Compound, Space group, Method, Remark, Result
NdCrGe3, P63/mmc, r2SCAN meta-GGA, 4f moments left out, slope of ln(magnetic moment) vs. ln(volume) 1.43; bulk modulus B 81.0 GPa
Co2Fe3Nb(PO4)6, R3, r2SCAN+U, -, slope of ln(magnetic moment) vs. ln(volume) 0.04; bulk modulus B 138 GPa
Sr2RhO4, I41/acd, r2SCAN meta-GGA, -, slope of ln(magnetic moment) vs. ln(volume) 0.07; bulk modulus B 137 GPa
NbMo2Te2Se4, P3m1, r2SCAN+rVV10, -, slope of ln(magnetic moment) vs. ln(volume) -0.02; bulk modulus B 33.0 GPa
TiW5Cr6, Immm, r2SCAN meta-GGA, -, slope of ln(magnetic moment) vs. ln(volume) 7.63; bulk modulus B 259 GPa
SrLa3In2, Pmm2, r2SCAN meta-GGA, -, slope of ln(magnetic moment) vs. ln(volume) 0.73; bulk modulus B 38.0 GPa
Y8CuGa2, C2/m, r2SCAN meta-GGA, -, slope of ln(magnetic moment) vs. ln(volume) 4.52; bulk modulus B 50.3 GPa
Ba2Sr3Mg4, P-3m1, r2SCAN meta-GGA, -, slope of ln(magnetic moment) vs. ln(volume) -0.56; bulk modulus B 16.4 GPa
MnRh4Ga3, R-3m, r2SCAN meta-GGA, -, slope of ln(magnetic moment) vs. ln(volume) 0.24; bulk modulus B 205 GPa
mu-W6Fe7, -, r2SCAN meta-GGA, -, slope of ln(magnetic moment) vs. ln(volume) 2.15; bulk modulus B 221 GPa
CuMnFeS4, P4122, r2SCAN meta-GGA, -, slope of ln(magnetic moment) vs. ln(volume) 0.67; bulk modulus B 87.1 GPa
Nb2Co5Ir, Amm2, r2SCAN meta-GGA, -, slope of ln(magnetic moment) vs. ln(volume) 3.39; bulk modulus B 205 GPa
BiIrO4, C2/c, r2SCAN meta-GGA, -, slope of ln(magnetic moment) vs. ln(volume) 0.48; bulk modulus B 96.0 GPa
Zr6MnGa2, P-62m, r2SCAN meta-GGA, -, slope of ln(magnetic moment) vs. ln(volume) 2.90; bulk modulus B 98.1 GPa
MnRuIr4, Pmmm, r2SCAN meta-GGA, -, slope of ln(magnetic moment) vs. ln(volume) 1.33; bulk modulus B 306 GPa
Sc5CoPd4, P4/mmm, r2SCAN meta-GGA, -, slope of ln(magnetic moment) vs. ln(volume) 1.40; bulk modulus B 116 GPa
CoRuRh6, P4/mmm, r2SCAN meta-GGA, -, slope of ln(magnetic moment) vs. ln(volume) 0.83; bulk modulus B 271 GPa
Cu2MnInS4, I-42m, r2SCAN meta-GGA, -, slope of ln(magnetic moment) vs. ln(volume) 0.60; bulk modulus B 72.4 GPa
Ti2NbTe6, C2/m, r2SCAN+rVV10, -, slope of ln(magnetic moment) vs. ln(volume) 3.44; bulk modulus B 28.2 GPa
Nb4Mo3Cr, P4/mmm, r2SCAN meta-GGA, -, slope of ln(magnetic moment) vs. ln(volume) 9.80; bulk modulus B 199 GPa
Cu2Mg(PO4)2, P1, r2SCAN meta-GGA, -, slope of ln(magnetic moment) vs. ln(volume) 0.08; bulk modulus B 83.1 GPa
NbMoS4, P-6m2, r2SCAN+rVV10, -, slope of ln(magnetic moment) vs. ln(volume) 1.29; bulk modulus B 36.8 GPa
GdMgAu, P-62m, r2SCAN meta-GGA, -, slope of ln(magnetic moment) vs. ln(volume) 0.05; bulk modulus B 73.3 GPa
Ti2Ni2IrPtAl2, P-4m2, r2SCAN meta-GGA, -, slope of ln(magnetic moment) vs. ln(volume) 1.85